With derived from AMSET without the carriers' screening of phonons (r2SCAN's bands fitted to HSE06's, with spin-orbit coupling), and from the phonons' Boltzmann equation (r2SCAN+rVV10), we obtain for NaBiTeSe (space group F-43m) a maximum p-type thermoelectric figure of merit at 900 K (κL scaled from 300 K) of 1.01.
With derived from AMSET without the carriers' screening of phonons (r2SCAN's bands fitted to HSE06's, with spin-orbit coupling), and from the phonons' Boltzmann equation (r2SCAN+rVV10), we obtain for Pt2SnSiSe2 (space group P21) (temperature: 300) a maximum p-type thermoelectric figure of merit at 900 K (κL scaled from 300 K) of 0.91.